Simulation summary

Crystal	Symmetry	Theory	Remark	Total spin moment per formula unit [μB]
trigonal CdMnTe2 (cadmium manganese telluride)	P3m1	mBJ	not the ground state	5.0